Simulation summary

stannite-type Cu2CdSnTe4, neutral V_Te center, tellurium chemical potential at its upper limit | r2SCAN+rVV10 | total magnetic moment change ΔM: 0.0 μB